r2SCAN+U predicts that Nb₉MoO₂₅ (C2) has a mean vibrational wavenumber of the Nb sublattice of 249 cm^-1, a mean vibrational wavenumber of the Mo sublattice of 295 cm^-1 and a mean vibrational wavenumber of the O sublattice of 414 cm^-1.

r2SCAN gives TbCuB₅O₁₀ (Ibam) a mean vibrational wavenumber of the Tb sublattice of 137 cm^-1, a mean vibrational wavenumber of the Cu sublattice of 210 cm^-1, a mean vibrational wavenumber of the B sublattice of 889 cm^-1 and a mean vibrational wavenumber of the O sublattice of 548 cm^-1.

r2SCAN predicts that Na₃Fe₂S₄ (Pnma) has a mean vibrational wavenumber of the Na sublattice of 142 cm^-1, a mean vibrational wavenumber of the Fe sublattice of 200 cm^-1 and a mean vibrational wavenumber of the S sublattice of 220 cm^-1.

r2SCAN gives CuMg₂AlSe₄ (I4̄2m) a mean vibrational wavenumber of the Cu sublattice of 102 cm^-1, a mean vibrational wavenumber of the Mg sublattice of 254 cm^-1, a mean vibrational wavenumber of the Al sublattice of 309 cm^-1 and a mean vibrational wavenumber of the Se sublattice of 147 cm^-1.

r2SCAN predicts that Na₃Li₃In₂F₁₂ (Ia3̄d) has a mean vibrational wavenumber of the Na sublattice of 162 cm^-1, a mean vibrational wavenumber of the Li sublattice of 452 cm^-1, a mean vibrational wavenumber of the In sublattice of 181 cm^-1 and a mean vibrational wavenumber of the F sublattice of 272 cm^-1.

r2SCAN predicts that cubic Laves phase LaAl₂ (Fd3̄m) has a mean vibrational wavenumber of the La sublattice of 98 cm^-1 and a mean vibrational wavenumber of the Al sublattice of 216 cm^-1.

r2SCAN predicts that Zr₃Zn₃C (Fd3̄m) has a mean vibrational wavenumber of the Zr sublattice of 165 cm^-1, a mean vibrational wavenumber of the Zn sublattice of 151 cm^-1 and a mean vibrational wavenumber of the C sublattice of 504 cm^-1.

r2SCAN gives Zr2ON2 (I4/mmm) a mean vibrational wavenumber of the Zr sublattice of 241 cm^-1, a mean vibrational wavenumber of the O sublattice of 356 cm^-1 and a mean vibrational wavenumber of the N sublattice of 523 cm^-1.